Calculated properties

compound & symmetry & method & result \\
\hline
IrMg$_2$Ca$_8$ & C2/m & DFT-r2SCAN & formation energy -0.10 eV/atom \\
SrAl$_2$S$_4$ (strontium thioaluminate) & Cccm & DFT-r2SCAN & field gradient Vzz (Sr) 3.61 ×10²¹ V/m²; field gradient's asymmetry (Sr) 0.35; quadrupole coupling size (Sr) 26.6 MHz; highest NQR line (Sr) 4.39 MHz; field gradient Vzz (Al) -1.28 ×10²¹ V/m²; field gradient's asymmetry (Al) 0.26 \\